Simulation summary

Formula; Symmetry; Case; Functional; Proportion of states on the magnetic ions at the poorer edge of the DMFT band gap, defined as 0 if the gap is absent or set by a broad band [%]; Electronic heat capacity coefficient by DMFT [mJ/(mol K²)]
Ti4Mn2N; Fd-3m; double counting: fixed, bands: pbesol, kelvin: 600; PBEsol+DMFT at 600 K with a fixed double counting; 0.00; 26.6